Calculated properties

NbMn2AlC2 (P63/mmc), double counting: fixed, bands: pbesol, kelvin: 600; PBEsol+DMFT at 600 K with a fixed double counting, paramagnetic; PM-state E$_{gap}$ (DMFT): 0.0 eV; DMFT mass enhancement: 2.24; Sommerfeld coefficient γ per formula unit from DMFT: 38.9 mJ/(mol K²); largest long-lived local moment of the paramagnet along a single axis from dynamical mean-field theory: 0.99 μ_B; largest equal-time local moment along one axis in DMFT: 2.13 μ_B
TlPbScCl$_6$ (P-31c); HSE; theoretical min. direct gap: 4.55 eV; theoretical fundamental gap including spin–orbit effects: 4.13 eV; theoretical smallest same-k valence-to-conduction gap with SOC: 4.18 eV
NaTiVS$_4$ (Cm); r²SCAN; mean phonon frequency ⟨ω⟩ for Na atoms: 142 cm^-1; mean phonon frequency ⟨ω⟩ for Ti atoms: 180 cm^-1; mean phonon frequency ⟨ω⟩ for V atoms: 189 cm^-1; mean phonon frequency ⟨ω⟩ for S atoms: 250 cm^-1
SrZnSbF (P4/nmm); r2SCAN+rVV10; net magnetic moment μ: 0.0 μB/atom
MnPF (P-1); r²SCAN (remark: may be too low, without LO-TO splitting); maximum phonon frequency: 439 cm^-1
CLYC (CLYC), free carriers (electrons); r2SCAN with spin–orbit coupling; Seebeck coefficient at 600 K and a carrier concentration of 1e+18 cm⁻³: -750 μV/K; Seebeck coefficient at 600 K and a carrier concentration of 1e+19 cm⁻³: -552 μV/K; Seebeck coefficient at 600 K and a carrier concentration of 1e+20 cm⁻³: -355 μV/K; Seebeck coefficient at 600 K and a carrier concentration of 1e+21 cm⁻³: -170 μV/K
Zr$_3$TiS$_8$ (R-3m), at 3 GPa; r2SCAN0; theoretical min. direct gap: 1.790 eV
Y2BiSb (I41/amd); HSE; theoretical VBM–CBM gap: 0.0 eV
CaHfP (P4/nmm); GGA-PBEsol; electronic DOS in a window of about ±0.2 eV centered on the Fermi energy: 0.367 states/eV per atom; G$_H$: 49.29 GPa; polycrystalline Young's modulus (Hill): 122.7 GPa; elastic stiffness constant C$_{11}$: 145.6 GPa; elastic stiffness constant C$_{12}$: 84.42 GPa; elastic stiffness constant C$_{13}$: 35.06 GPa
BaMnRuP2 (I-4m2); r²SCAN; net magnetization: 0.27 T; spin polarization P at the Fermi energy: -1 %
Ba$_2$LaTaO$_6$ (C2/m), Mg substitutional on La, in the growth that favours it most; r2SCAN with HSE06 band edges; formation energy ΔE$_f$ with the Fermi level at the center of the bandgap: 0.37 eV
Y2NiGe3 (P6/mmm); r²SCAN; nearest-neighbour Ni–Ge distance: 2.26 Å; nearest-neighbour Y–Ge distance: 3.08 Å
Cu$_2$HgO$_4$ (I4$_1$/a); r2SCAN with spin–orbit coupling (remark: The undoped crystal's own electrons and holes change the coefficient by 10 μV/K or more up to 10²⁰ per cm³ at 600 K and up to 10²¹ at 900 K, and the second set's often at heavier doping and lower temperature too. Those values, of which some even have their sign reversed, hang on the gap, and on giving electrons and holes the same relaxation time. r2SCAN usually makes a gap too narrow. HSE06 gives these bands a gap of 1.58 eV); intrinsic Seebeck coefficient at 300 K with DOS scattering: -617 μV/K; intrinsic Seebeck coefficient at 600 K with DOS scattering: -396 μV/K; intrinsic Seebeck coefficient at 900 K with DOS scattering: -298 μV/K
Li$_7$TaO$_6$ (R3), neutral O vacancy, site 9b at 0.05 0.68 0.09, O-rich; r²SCAN; unrelaxed formation energy E$_f$: 7.15 eV; change in total magnetic moment: 0.0 μ_B
cassiterite (tin dioxide), +2% biaxial strain in the (100) plane; HSE; theoretical VBM–CBM gap: 2.7 eV [measured: unstrained SnO2 (P42/mnm): band gap = 3.6 eV (bulk)]
CaYb$_2$O$_4$ (Pnma); r²SCAN; shear modulus G: 71.1 GPa; modulus of elasticity in tension: 178 GPa; Poisson's coefficient ν: 0.25; mass per unit volume: 8.08 g/cm³; bulk modulus under hydrostatic loading: 115 GPa; universal elastic anisotropy index: 0.31 [measured: density = 7.97 g/cm³ (CaFe2O4 type, X-ray density, X-ray diffraction)]